Simulation summary

formula & symmetry & theory & remark & result \\
\hline
BeTe$_2$Zn & I-42d & r2SCAN and r2SCAN+rVV10 & signs depend on the cell's orientation & electronic EO coefficient r$_{63}$^el -1.83 pm/V; electronic EO coefficient r$_{41}$^el -1.87 pm/V \\
Au$_2$BaSe$_4$Sn & I222 & r2SCAN and r2SCAN+rVV10 & signs depend on the cell's orientation & electronic EO coefficient r$_{41}$^el 2.05 pm/V; electronic EO coefficient r$_{52}$^el 1.75 pm/V; electronic EO coefficient r$_{63}$^el 1.49 pm/V \\
Nb$_4$O$_{11}$Sr & P6$_3$22 & r2SCAN & signs depend on the cell's orientation & electronic EO coefficient r$_{41}$^el 0.00 pm/V \\
AgAlCd$_2$Te$_4$ & I-42m & r2SCAN and r2SCAN+rVV10 & signs depend on the cell's orientation & electronic EO coefficient r$_{41}$^el 3.98 pm/V; electronic EO coefficient r$_{63}$^el 3.94 pm/V \\
Ga3AlN4 & Pm & r2SCAN & signs depend on the cell's orientation & electronic EO coefficient r$_{11}$^el -0.26 pm/V; electronic EO coefficient r$_{31}$^el 0.23 pm/V; electronic EO coefficient r$_{21}$^el 0.22 pm/V; electronic EO coefficient r$_{62}$^el 0.21 pm/V; electronic EO coefficient r$_{53}$^el 0.22 pm/V; electronic EO coefficient r$_{33}$^el 0.13 pm/V \\
AsBiN & Cm & r2SCAN and r2SCAN+rVV10 & signs depend on the cell's orientation & electronic EO coefficient r$_{21}$^el 6.26 pm/V; electronic EO coefficient r$_{62}$^el 6.22 pm/V; electronic EO coefficient r$_{11}$^el -6.22 pm/V; electronic EO coefficient r$_{31}$^el -4.14 pm/V; electronic EO coefficient r$_{53}$^el -1.35 pm/V; electronic EO coefficient r$_{33}$^el 0.74 pm/V \\
GaIr$_2$SbTa$_2$ & I-42d & r2SCAN & signs depend on the cell's orientation & electronic EO coefficient r$_{41}$^el 0.93 pm/V; electronic EO coefficient r$_{63}$^el 0.93 pm/V \\
Ag2Al2SeS3 & C2 & r2SCAN & signs depend on the cell's orientation & electronic EO coefficient r$_{32}$^el 0.62 pm/V; electronic EO coefficient r$_{43}$^el 0.61 pm/V; electronic EO coefficient r$_{12}$^el -0.33 pm/V; electronic EO coefficient r$_{52}$^el 0.49 pm/V; electronic EO coefficient r$_{41}$^el 0.46 pm/V; electronic EO coefficient r$_{61}$^el -0.33 pm/V \\
Ge$_2$OS$_6$Sr$_2$Zn & P-42$_1$m & r2SCAN & signs depend on the cell's orientation & electronic EO coefficient r$_{63}$^el 0.13 pm/V; electronic EO coefficient r$_{41}$^el 0.12 pm/V \\
4H-S$_2$Sn & - & r2SCAN and r2SCAN+rVV10 & signs depend on the cell's orientation & electronic EO coefficient r$_{51}$^el 0.92 pm/V; electronic EO coefficient r$_{33}$^el 0.77 pm/V; electronic EO coefficient r$_{13}$^el 0.63 pm/V \\
BBe$_2$F$_2$H$_4$NO$_3$ & R3 & r2SCAN and r2SCAN+rVV10 & signs depend on the cell's orientation & electronic EO coefficient r$_{33}$^el 0.08 pm/V; electronic EO coefficient r$_{22}$^el -0.09 pm/V; electronic EO coefficient r$_{11}$^el 0.43 pm/V; electronic EO coefficient r$_{51}$^el 0.04 pm/V; electronic EO coefficient r$_{13}$^el 0.04 pm/V; electronic EO coefficient r$_{41}$^el 0.00 pm/V \\
Ag$_2$Se$_3$Si & Cmc2$_1$ & r2SCAN and r2SCAN+rVV10 & signs depend on the cell's orientation & electronic EO coefficient r$_{51}$^el 2.02 pm/V; electronic EO coefficient r$_{13}$^el 2.28 pm/V; electronic EO coefficient r$_{33}$^el -1.72 pm/V; electronic EO coefficient r$_{23}$^el 1.83 pm/V; electronic EO coefficient r$_{42}$^el 1.68 pm/V \\
AgGaP$_2$S$_6$ & C2 & r2SCAN and r2SCAN+rVV10 & signs depend on the cell's orientation & electronic EO coefficient r$_{22}$^el 0.61 pm/V; electronic EO coefficient r$_{61}$^el -0.33 pm/V; electronic EO coefficient r$_{12}$^el -0.33 pm/V; electronic EO coefficient r$_{32}$^el -0.13 pm/V; electronic EO coefficient r$_{41}$^el 0.03 pm/V; electronic EO coefficient r$_{52}$^el 0.02 pm/V \\
C$_{11}$H$_{10}$Cl$_2$N$_4$OZn & Fdd2 & r2SCAN and r2SCAN+rVV10 & signs depend on the cell's orientation & electronic EO coefficient r$_{33}$^el 0.89 pm/V; electronic EO coefficient r$_{13}$^el 1.02 pm/V; electronic EO coefficient r$_{51}$^el 1.10 pm/V; electronic EO coefficient r$_{23}$^el 0.44 pm/V; electronic EO coefficient r$_{42}$^el 0.44 pm/V \\
BiSiF7 & P21 & r2SCAN & signs depend on the cell's orientation & electronic EO coefficient r$_{22}$^el 0.22 pm/V; electronic EO coefficient r$_{12}$^el -0.15 pm/V; electronic EO coefficient r$_{61}$^el -0.16 pm/V; electronic EO coefficient r$_{43}$^el -0.04 pm/V; electronic EO coefficient r$_{32}$^el -0.04 pm/V; electronic EO coefficient r$_{63}$^el -0.05 pm/V \\
La3CdAlS7 & P63 & r2SCAN & signs depend on the cell's orientation & electronic EO coefficient r$_{13}$^el 0.06 pm/V; electronic EO coefficient r$_{51}$^el 0.06 pm/V; electronic EO coefficient r$_{41}$^el 0.00 pm/V; electronic EO coefficient r$_{33}$^el 0.08 pm/V \\